Simulation summary

With r2SCAN, we obtain for CaGdGa3O7 (Cmm2) a distance between the nearest gallium and oxygen atoms of 1.79 Å, a distance between the nearest gadolinium and oxygen atoms of 2.35 Å and a distance between the nearest calcium and oxygen atoms of 2.41 Å.
Calculations on Zr3MnN (No. 63) with r2SCAN yield a distance between the nearest zirconium and nitrogen atoms of 2.27 Å and a distance between the nearest zirconium and manganese atoms of 2.84 Å.